DFT results

Nb4MoRu3 (Pmmm)
functional: r²SCAN
resistivity times mean free path along worst axis: 16.2 ×10⁻¹⁶ Ω m²
spin polarisation of current: 1 %

YCo3B2 (P6/mmm)
functional: r²SCAN
states at the Fermi level per eV per atom of its element (Y 4d): 0.20
states at the Fermi level per eV per atom of its element (Co 3d): 0.40
states at the Fermi level per eV per atom of its element (B 2p): 0.18